DFT results

a learned potential, quasi-harmonic to first order, on a structure that the potential relaxed and DFT didn't predicts that tetragonal LiNi2CrO4 (I4/mmm, no. 139) has an average linear thermal expansion coefficient at 300 K (machine-learning potential) of 9.7 ×10⁻⁶ K⁻¹, a mean linear thermal expansion coefficient from 300 to 1000 K predicted by a machine-learning potential of 11.6 ×10⁻⁶ K⁻¹, an average Grüneisen parameter at 300 K from a machine-learning potential of 1.48, a constant-volume temperature derivative of pressure at 300 K from a machine-learned force field of 5.36 MPa/K, a lattice thermal expansion coefficient (1/a)(da/dT) at 300 K with an ML potential of 7.3 ×10⁻⁶ K⁻¹ and a linear thermal expansion coefficient along the b axis at 300 K from a machine-learned potential of 7.3 ×10⁻⁶ K⁻¹. r²SCAN predicts that rhombohedral RbEuP2O7 (R3m, no. 160) (remark: the magnetic order is undecided) has a maximum on-site magnetic moment of 5.92 μ_B, a saturation magnetisation μ_0M_s of 0.37 T and an E(lowest non-FM order) − E(FM) of 0.0 meV per magnetic atom. GGA-PBEsol gives L12 MgAg3 (biaxially strained by -2.4% in the (001) plane, cell otherwise fixed) a basal-plane ρλ of 8.441 10⁻¹⁶ Ω m², a product of resistivity and electron mean free path along the c direction of 8.066 10⁻¹⁶ Ω m² and an avg. in-plane stress (+ = tension) of -5.594 GPa. r²SCAN predicts that hexagonal NbB2 (P6/mmm, no. 191) (with the lattice vectors of MoB2) has a theoretical energy gap of 0.0 eV. In the lab, unstrained NbB2 (AlB2 type, P6/mmm) shows a band gap of 0 eV (a metal, no gap). r2SCAN+rVV10 predicts that tetragonal Li2SnGeS4 (I-42m, no. 121) has a net magnetization of 0.0 μB per atom. r²SCAN predicts that orthorhombic HfTi2Ir2B2 (Cmmm, no. 65) has a crystal density of 12.55 g/cm³, a cohesion energy of 7.06 eV atom⁻¹ and a N(EF) of 0.42 per eV per atom. G₀W₀@r2SCAN predicts that triclinic Na2NiFeO4 (P-1, no. 2) (start: r²SCAN) has an Eg (G0W0/r2SCAN) of 1.04 eV, a spin-conserving Eg^dir (G0W0/r²SCAN) of 1.30 eV, a spin splitting of the conduction band edge (r2SCAN+G0W0) of 0.00 eV and a quasiparticle spin splitting of the VB edge in r²SCAN-based G_0W_0 of 0.00 eV. r2SCAN+U predicts that monoclinic LiNiFeV2O8 (Cm, no. 8) has a volume of 11 A^3/atom.